Computed values

| Crystal | Symmetry | Functional | Result |
|---|---|---|---|
| TiGe2 | I4/mmm, #139 | LDA | cell volume 97.82 Å³; number of atoms in the cell 6 |
| ZnCd3Te4 | P-43m, #215 | r²SCAN+D3(BJ) | cell volume V 262.9 Å³; number of formula units Z 1; volume per atom 32.87 Å³ |
| RuMoSi4C6 | P3m1, #156 | PBEsol | unit cell volume (12 atoms) 131.4 Å³ |
| LaScAu4Al2 | R-3m, #166 | r2SCAN | cell volume (hexagonal axes, 24 atoms) 482.2 Å³ |
| TaNb2V3N6 | P31m, #157 | PET-MAD-S 1.6 (machine-learned potential) | unit-cell volume (12 atoms) 141.4 Å³ |
| GaAlS3 | Pnma | HSE06 | volume of the conventional unit cell 419.6 Å³; number of formula units Z 4 |
| Ti4AlN3 | P63/mmc, #194 | PW91 | cell volume (16 atoms) 183.6 Å³; volume per atom 11.47 Å³ |
| Heusler Ni2HfAl | - | r2SCAN | unit-cell volume (Z = 4) 219.7 Å³ |